DFT results

[rVV10] BiAs7S12 (Pm), biaxial ε_∥ = +1.6%, (010) plane: computed smallest direct gap = 0.970 eV
[LC-ωPBE] CsRbHCl (R3m), biaxial ε_∥ = +0.8%, (0001) plane: computed smallest direct gap = 9.701 eV, E_strained − E_unstrained = 0.260 meV atom⁻¹, mean in-plane stress σ_∥ (positive = tensile) = 0.147 GPa
[DFT-HSE06] RbPBr6 (C2/m): computed smallest direct gap = 1.720 eV, m_h* (harmonic average over directions) = 1.067 mₑ
[DFT-HSE06] CsAlAsH (P3m1), +2.4% biaxial strain in the (0001) plane: computed smallest direct gap = 2.361 eV, m_h* (harmonic average over directions) = 1.160 mₑ, E_strained − E_unstrained = 7.802 meV atom⁻¹, mean in-plane stress σ_∥ (positive = tensile) = 2.035 GPa
[HSEsol] GeTiO3 (P4mm), 12 GPa: computed smallest direct gap = 3.534 eV, m_h* (harmonic average over directions) = 0.512 mₑ
[rSCAN] Rb2MgCdF6 (Fm-3m), biaxial ε_∥ = -2%, (001) plane: computed smallest direct gap = 5.923 eV
[DFT (LDA)] C16H12N2O8PtS4 (P-1), 8 GPa: computed smallest direct gap = 1.036 eV
[SCAN] LiHfNO (P-6m2): computed smallest direct gap = 2.198 eV
[B1WC] InAlGa2TeSe3 (Cm), -0.8% biaxial strain in the (100) plane: computed smallest direct gap = 1.604 eV
[PBE0] HfV2WO10 (P4), 10 GPa: computed smallest direct gap = 3.284 eV, median optical excitation energy = 8.288 eV
[DFT-HSE06] yavapaiite-type BaZrP2O8: computed smallest direct gap = 6.264 eV
[DFT-HSE06] Sn3Ge2Si7 (P3m1), ε_biax = +2% in the (11-20) plane, all other strains zero: computed smallest direct gap = 0.504 eV
[CAM-B3LYP] C10H9IN2O (P-1): computed smallest direct gap = 6.786 eV
[DFT-PBEsol] thortveitite-type Sc2Ge2O7 (C2/m), -0.75% biaxial strain in the (100) plane: computed smallest direct gap = 4.434 eV
[evGW0@PBEsol] InSeCl7 (P1): computed smallest direct gap = 5.538 eV
[DFT-HSE06] beta-germanium(IV) nitride (P63/m), biaxial ε_∥ = -3%, (10-10) plane: computed smallest direct gap = 3.912 eV
[PBEsol+D3(BJ)] C20H17N3O3 (P1): computed smallest direct gap = 2.627 eV
[SCAN0] Rb2TiCl4Br2 (I4/mmm): computed smallest direct gap = 4.092 eV
[DFT-r2SCAN] Li2SiSe3 (Imm2), lattice fixed to that of Li2GeSe3: computed smallest direct gap = 1.197 eV
[v2-sregTM] SnIn4S7 (P-3m1): computed smallest direct gap = 1.248 eV
[B3LYP] InGa5P6 (P3m1): computed smallest direct gap = 2.169 eV
[DD-RSH-CAM] MgS (F-43m): computed smallest direct gap = 5.532 eV
[HSE12s] LiIn2Te3I (Cm): computed smallest direct gap = 1.982 eV
[HSE06+D3(BJ)] Hf4ZrSSe9 (P3m1): computed smallest direct gap = 1.515 eV, m_h* (harmonic average over directions) = 0.403 mₑ
[DFT-HSE06] RbHS (P21/m): computed smallest direct gap = 4.239 eV
[DFT-HSE06] BaCaMg4Bi4 (Cmme): computed smallest direct gap = 0.530 eV
[HSE06+D3(BJ)] W2MoS6 (Cm), -1.2% biaxial strain in the (001) plane: computed smallest direct gap = 2.019 eV, E_strained − E_unstrained = 3.008 meV atom⁻¹, mean in-plane stress σ_∥ (positive = tensile) = -2.473 GPa
[DFT-HSE06] Cu2CdGeSe2Te2 (Fmm2): computed smallest direct gap = 0.580 eV
[evGW0@r²SCAN] B4BiAsSb2 (Amm2): computed smallest direct gap = 1.060 eV, median optical excitation energy = 5.317 eV
[DFT-HSE06] ordered Sn0.25Si0.25Ge0.5 (Pmm2): computed smallest direct gap = 0.524 eV
[DFT-HSE06] Ga2AlN2P (Imm2), +0.8% biaxial strain in the (001) plane: computed smallest direct gap = 1.243 eV
[DD-PBE0] Cs2Na2HfSe4 (C222): computed smallest direct gap = 4.505 eV